1. HgZn4SeTe4 (space group Cm): PET-OMAD-S (machine-learned potential) volume of the unit cell 558.8 Å³, number of atoms in the cell 20
2. HgZnSe₂ (space group #156): GGA-PBE unit-cell volume 108.1 Å³, number of formula units Z 1